DFT results

- Mg$_{3}$Pd$_{3}$AgZn$_{2}$ intermetallic [P-62m, hexagonal]: r2SCAN meta-GGA CIELAB lightness 86, CIELAB a* -1, color parameter b* 8, CIELAB chroma C* 8
- RhSbO4 [Cmmm]: r2SCAN meta-GGA CIELAB lightness 54, CIELAB a* 0.00, color parameter b* 0.00, CIELAB chroma C* 0.00
- MgZrCuAg intermetallic [F-43m, cubic]: r2SCAN meta-GGA CIELAB lightness 76, CIELAB a* -3, color parameter b* 6, CIELAB chroma C* 7
- MgTa$_{2}$Co$_{2}$ intermetallic [P4/mbm, tetragonal]: r2SCAN meta-GGA CIELAB lightness 77, CIELAB a* 1, color parameter b* -1, CIELAB chroma C* 2
- strontium rhodium germanide SrRhGe [P2$_{1}$3, cubic]: r2SCAN meta-GGA CIELAB lightness 78, CIELAB a* -1, color parameter b* 1, CIELAB chroma C* 2
- La$_{2}$MgRh$_{2}$ intermetallic [Immm, orthorhombic]: r2SCAN meta-GGA CIELAB lightness 74, CIELAB a* 2, color parameter b* -1, CIELAB chroma C* 2
- BaAg$_{4}$Sn$_{6}$ intermetallic [P-6m2, hexagonal]: r2SCAN meta-GGA CIELAB lightness 88, CIELAB a* 1, color parameter b* 2, CIELAB chroma C* 2
- Mg$_{3}$Ag$_{2}$Ga$_{3}$ intermetallic [Cmcm, orthorhombic]: r2SCAN meta-GGA CIELAB lightness 86, CIELAB a* 1, color parameter b* -3, CIELAB chroma C* 3
- Tl4PbCdO8 [R3m]: r2SCAN meta-GGA CIELAB lightness 37, CIELAB a* 0.00, color parameter b* -19, CIELAB chroma C* 19
- BaPt2Si4 [I4/mmm]: r2SCAN meta-GGA CIELAB lightness 81, CIELAB a* -1, color parameter b* 10, CIELAB chroma C* 10
- Zr$_{4}$CoRu$_{3}$ intermetallic [P4/mmm, tetragonal]: r2SCAN meta-GGA CIELAB lightness 76, CIELAB a* 1, color parameter b* 0.00, CIELAB chroma C* 1
- scandium zirconium antimonide Sc$_{3}$Zr$_{2}$Sb$_{3}$ [P6$_{3}$/mcm, hexagonal]: r2SCAN meta-GGA CIELAB lightness 71, CIELAB a* -1, color parameter b* 3, CIELAB chroma C* 3
- cesium platinum boride CsPt$_{2}$B$_{2}$ [C2/m, monoclinic]: r2SCAN meta-GGA CIELAB lightness 52, CIELAB a* -1, color parameter b* -8, CIELAB chroma C* 8
- Ba$_{2}$Cu$_{2}$Al$_{3}$ intermetallic [C2/m, monoclinic]: r2SCAN meta-GGA CIELAB lightness 77, CIELAB a* 0.00, color parameter b* 0.00, CIELAB chroma C* 0.00
- EuMgPb$_{2}$ intermetallic [P4/mmm, tetragonal]: r2SCAN meta-GGA CIELAB lightness 86, CIELAB a* 0.00, color parameter b* 7, CIELAB chroma C* 7
- CaPd$_{2}$Al$_{5}$ intermetallic [Immm, orthorhombic]: r2SCAN meta-GGA CIELAB lightness 79, CIELAB a* 2, color parameter b* -3, CIELAB chroma C* 3
- Sc$_{2}$NiPt intermetallic [P4/mmm, tetragonal]: r2SCAN meta-GGA CIELAB lightness 69, CIELAB a* 3, color parameter b* 13, CIELAB chroma C* 13
- copper aluminum germanide Cu$_{5}$AlGe [P4/mmm, tetragonal]: r2SCAN meta-GGA CIELAB lightness 83, CIELAB a* 7, color parameter b* 8, CIELAB chroma C* 10
- Zr2Ta2Rh [I4/mmm]: r2SCAN meta-GGA CIELAB lightness 80, CIELAB a* 2, color parameter b* 1, CIELAB chroma C* 2
- strontium nickel gallium silicide Sr$_{2}$Ni$_{4}$Ga$_{3}$Si [P-4m2, tetragonal]: r2SCAN meta-GGA CIELAB lightness 83, CIELAB a* -1, color parameter b* 11, CIELAB chroma C* 11
- Hf3NbAl8 [R3m]: r2SCAN meta-GGA CIELAB lightness 80, CIELAB a* 1, color parameter b* 1, CIELAB chroma C* 1
- La$_{3}$SSb$_{2}$ [Immm, orthorhombic]: r2SCAN+rVV10 CIELAB lightness 64, CIELAB a* 0.00, color parameter b* -2, CIELAB chroma C* 2
- CaAg4Au [F-43m]: r2SCAN meta-GGA CIELAB lightness 86, CIELAB a* 1, color parameter b* 9, CIELAB chroma C* 9
- Hf2CuAs [P21/m]: r2SCAN meta-GGA CIELAB lightness 70, CIELAB a* 1, color parameter b* -1, CIELAB chroma C* 1
- Sr$_{2}$CuZn$_{3}$Sn$_{4}$ intermetallic [P-4m2, tetragonal]: r2SCAN meta-GGA CIELAB lightness 77, CIELAB a* -3, color parameter b* -4, CIELAB chroma C* 5
- MgPtAu$_{2}$ intermetallic [I-4m2, tetragonal]: r2SCAN meta-GGA CIELAB lightness 81, CIELAB a* 2, color parameter b* 6, CIELAB chroma C* 6
- Sc5ZrRh6 [Cmmm]: r2SCAN meta-GGA CIELAB lightness 71, CIELAB a* 8, color parameter b* 13, CIELAB chroma C* 15
- Sr$_{2}$Au$_{3}$GaAl$_{4}$ intermetallic [P-4m2, tetragonal]: r2SCAN meta-GGA CIELAB lightness 84, CIELAB a* 2, color parameter b* 7, CIELAB chroma C* 8
- yttrium indium aluminum oxide Y$_{4}$InAlO [Cmcm, orthorhombic]: r2SCAN meta-GGA CIELAB lightness 74, CIELAB a* 5, color parameter b* 2, CIELAB chroma C* 6
- Cu$_{2}$FS [Imma, orthorhombic]: r2SCAN meta-GGA CIELAB lightness 62, CIELAB a* 8, color parameter b* 36, CIELAB chroma C* 37
- HfRuAl$_{5}$ intermetallic [P4/mmm, tetragonal]: r2SCAN meta-GGA CIELAB lightness 77, CIELAB a* 1, color parameter b* 9, CIELAB chroma C* 9
- InSn2 [I4/mmm]: r2SCAN meta-GGA CIELAB lightness 95, CIELAB a* -1, color parameter b* 0.00, CIELAB chroma C* 1